Simulation summary

formula & space group & functional & remark & result \\
\hline
Pd2CsF5 & Imma, No. 74 & DFT (PBE) & - & volume of the conventional unit cell (32 atoms) 585.9 Å³ \\
CdHg4STe4 & Imm2 & PET-MAD-S 1.6 (machine-learned potential) & - & volume of the conventional unit cell 667.4 Å³; number of atoms in the cell 20 \\
Heusler SnTiNi2 & - & DFT (PBEsol) & - & volume of the conventional unit cell (16 atoms) 220.2 Å³ \\
Zn2HgSTe2 & Imm2 & HISS & - & volume of the conventional unit cell (12 atoms) 327.0 Å³ \\
stannite CZTS & - & DFT (PBEsol) & - & volume of the conventional unit cell (Z = 2) 310.5 Å³; volume per atom 19.41 Å³ \\
FeIrScB2 & I-4m2, No. 119 & MACE-MPA-0 (machine-learned potential) & - & volume of the conventional unit cell 113.6 Å³; number of atoms in the cell 10 \\
Ga2CuNaO4 & P-6m2, No. 187 & MACE-MPA-0 (machine-learned potential) & - & volume of the conventional unit cell 96.40 Å³; number of atoms in the cell 8 \\
Mn4PbAs2 & P63/mmc & SCAN & - & volume of the conventional unit cell 263.3 Å³; number of atoms in the cell 14; volume per atom 18.81 Å³ \\
Zn4N4H8ClF3 & Cm, No. 8 & r2SCAN meta-GGA & - & volume of the conventional unit cell (Z = 2) 540.0 Å³ \\
MnNi3Co & I4mm & DFT (PBEsol) & doubtful: the cells may be in different spin or electronic states, so their differences needn't come from the stated change & volume of the conventional unit cell 109.6 Å³; number of formula units Z 2 \\
Ca3BSbO3 & P63/mmc, No. 194 & r2SCAN+D4 & - & volume of the conventional unit cell 289.1 Å³; number of atoms in the cell 16; volume per atom 18.07 Å³ \\
fluorite-type platinum dialuminide & Fm-3m, No. 225 & DFT-LDA & - & volume of the conventional unit cell 201.1 Å³; number of formula units Z 4; volume per atom 16.76 Å³ \\
TaHS2 & P63/mmc, No. 194 & r2SCAN+rVV10 & - & volume of the conventional unit cell (Z = 2) 122.0 Å³ \\
MgRePd6 & I4mm & DFT (PBEsol) & - & volume of the conventional unit cell (Z = 2) 234.4 Å³ \\
PtCo3GeSi3 & Pm, No. 6 & MACE-MPA-0 (machine-learned potential) & - & volume of the conventional unit cell (Z = 1) 103.6 Å³; volume per atom 12.95 Å³ \\
Pt2SSe2Te & Cm, No. 8 & DFT (PBE) & - & volume of the conventional unit cell 265.9 Å³; number of formula units Z 2 \\